| Compound | Space group | Theory | Result |
|---|---|---|---|
| orthorhombic NiCuGa2 | Pnma, No. 62 | DFT-r2SCAN | N_3d(EF) of Ni in states/(eV·Ni atom) 0.38; N_3d(EF) of Cu in states/(eV·Cu atom) 0.089; N_4s(EF) of Ga in states/(eV·Ga atom) 0.047; N_4p(EF) of Ga in states/(eV·Ga atom) 0.22 |
| monoclinic Ta4BTe5 | C2/m, No. 12 | DFT-r2SCAN | N_5d(EF) of Ta in states/(eV·Ta atom) 0.42; N_2p(EF) of B in states/(eV·B atom) 0.026; N_5s(EF) of Te in states/(eV·Te atom) 0.006; N_5p(EF) of Te in states/(eV·Te atom) 0.15 |